Zn2VO4 (space group C2/m) by r2SCAN+U -> S_vib at 50 K 11.2 J/(mol K), S_vib at 100 K 37.8 J/(mol K), S_vib at 200 K 95.2 J/(mol K), S_vib at 298 K 144.2 J/(mol K), S_vib at 600 K 249.9 J/(mol K), S_vib at 1000 K 335.3 J/(mol K)